DFT results

DFT-r2SCAN gives rhombohedral C2 N2 Nb1 Zr3 [R-3m] a states at the Fermi level of 0.30 per eV per atom.
DFT-r2SCAN predicts that orthorhombic Pa1 S3 Y1 [Pnma] has a states at the Fermi level of 0.33 per eV per atom.
DFT-r2SCAN gives monoclinic In4 Mg2 Sr3 [C2/m] a states at the Fermi level of 0.46 per eV per atom.
DFT-r2SCAN predicts that orthorhombic Ga1 Hf1 Ta1 [Fmmm] has a states at the Fermi level of 0.30 per eV per atom.
DFT-r2SCAN predicts that tetragonal Nb1 Si1 Y1 [P4/nmm] has a states at the Fermi level of 0.35 per eV per atom.
DFT-r2SCAN predicts that hexagonal Hf1 Pd1 Zn1 [P-62m] has a states at the Fermi level of 0.54 per eV per atom.
DFT-r2SCAN predicts that Cu6AgZn12 [R-3] has a states at the Fermi level of 0.23 per eV per atom.
DFT-r2SCAN gives hexagonal Ge2 P1 Pd6 [P-62m] a states at the Fermi level of 0.17 per eV per atom.